Simulation summary

We ran DFT (r2SCAN) on a (001)-oriented surface of BaRh2P2 (space group No. 139) and found that its CO adsorption energy using the regularized-restored SCAN (r²SCAN) functional is -0.62 eV.